Computed values

Crystal & Space group & Functional & Magnitude of the H quadrupole coupling constant [MHz] & Highest pure quadrupole resonance frequency of hydrogen [MHz] \\
\hline
tetragonal MgLaPH$_2$ & P4mm & r2SCAN meta-GGA & 0.022 & 0.019 \\